Simulation summary

Compound  Space group  Method  Reflectance (450 nm) [%]  Reflectance (550 nm) [%]  Reflectance (633 nm) [%]  Reflectance (650 nm) [%]
Ba₂Pt₆GaSi  R-3m  DFT-r2SCAN  52  49  51  51
Ca3Pt4Zn4  Immm  DFT-r2SCAN  55  53  59  60
Sr₆RhIr  Amm2  r2SCAN+rVV10  48  49  51  52
Pt2SbS6  C2/m  r2SCAN+rVV10  46  40  38  37
Sr2LaPt4Ga3  P-4m2  DFT-r2SCAN  41  51  51  50
TaNi₄Zn₅  P4/mmm  DFT-r2SCAN  41  56  61  62
Ti2Pt2Zn  P4/mbm  DFT-r2SCAN  54  57  60  61
TiCo₄In  F-43m  DFT-r2SCAN  56  58  62  62
Mg₃Rh₃Si₈  F-43m  DFT-r2SCAN  47  44  53  54
HoCoGa₅  P4/mmm  DFT-r2SCAN  61  53  51  52
Y₃Ag₃Ge₂Si  P-62m  DFT-r2SCAN  48  47  47  47
Ti8Sn4ON3  P-3m1  DFT-r2SCAN  48  55  53  53
Tb₃Ni₁₃B₂  P6/mmm  DFT-r2SCAN  59  62  62  62
La₂PtAgZn  P2₁/m  DFT-r2SCAN  41  54  58  59
Sc₄Ir₂Cu  R-3m  DFT-r2SCAN  39  46  51  51
Nb2IrSe6  C2/m  r2SCAN+rVV10  39  37  35  34
Y₃Ni₄B₄N₃  I4/mmm  DFT-r2SCAN  37  40  39  39
Au14ZnIn  P4/mmm  DFT-r2SCAN  47  60  88  89
Ag₄ZnIn₇  P-3m1  DFT-r2SCAN  83  83  82  82
EuTl2  P63/mmc  DFT-r2SCAN  64  67  66  65
Ti₂V₃Mn  R-3m  DFT-r2SCAN  61  64  64  64
SrIrGe₂  Cmcm  DFT-r2SCAN  35  41  44  44
Ca₃InGa₃  C2/m  DFT-r2SCAN  54  54  54  54
PdAgZn₂  P4/mmm  DFT-r2SCAN  47  83  91  92